First-principles data

Q: What does r2SCAN+D3(BJ)-ATM give for Nb2Br3Cl5 (space group P1, #1)?
A: The unit cell volume is 265.7 Å³ and the number of atoms in the cell is 10.

Q: What does DFT (r2SCAN) give for Nb3Au2 (space group I4/mmm, #139)?
A: The volume of the conventional unit cell is 175.3 Å³ and the number of formula units Z is 2.

Q: What does RPBE+D3 give for zinc-blende ZnSe (space group F-43m)?
A: The conventional cell volume is 183.6 Å³ and the number of formula units Z is 4.

Q: What does r2SCAN+D3(BJ) give for TiZrS2Se2 (space group P-3m1, #164)?
A: The volume of the unit cell is 267.5 Å³, the number of formula units Z is 2 and the volume per atom is 22.29 Å³.

Task: estimate the DFT (r2SCAN) result for Ba2Ir3O8 (space group C2/m, #12).
Answer: volume of the unit cell 393.4 Å³ and number of formula units Z 2

Q: What does DFT (r2SCAN) give for Tl3SeF (space group Cmcm)?
A: The cell volume (Z = 4) is 547.4 Å³.

Q: What does DFT (r2SCAN) give for Ag?
A: The volume of the unit cell is 69.26 Å³ and the number of atoms in the cell is 4.

Task: estimate the DFT (r2SCAN) result for CuInSiTe4 (space group I-4, #82).
Answer: cell volume 443.5 Å³ and number of atoms in the cell 14

Q: What does DFT-PBEsol give for Pd6AgAuZn4 (space group I4/mmm, #139)?
A: The conventional cell volume is 343.9 Å³, the number of formula units Z is 2 and the volume per atom is 14.33 Å³.

Q: What does EAM (force field) give for AuCuPd (space group P2/m, #10) (remark: doubtful: it relaxed to a cell whose proportions differ from the given one's by over 8%)?
A: The cell volume (6 atoms) is 88.21 Å³.

Task: estimate the DFT-PBE result for B2 CoAl (space group Pm-3m, #221).
Answer: unit cell volume (2 atoms) 23.22 Å³

Task: estimate the MACE-MPA-0 (machine-learned potential) result for YMn2Ge2C (space group P4/mmm, #123).
Answer: unit cell volume (Z = 1) 85.43 Å³

Q: What does hybrid DFT (HSE06) give for RbLiO (space group Pnma, #62)?
A: The unit cell volume is 204.6 Å³ and the number of formula units Z is 4.

Q: What does r2SCAN-L give for rock salt ScSe?
A: The unit-cell volume is 162.8 Å³, the number of atoms in the cell is 8 and the volume per atom is 20.35 Å³.

Q: What does DFT-PBEsol give for tiemannite (HgSe)?
A: The volume of the conventional unit cell (Z = 4) is 232.3 Å³ and the volume per atom is 29.03 Å³.

Task: estimate the PET-OMAD-S (machine-learned potential) result for YWO4 (space group Cmmm, #65).
Answer: cell volume V 154.3 Å³ and number of atoms in the cell 12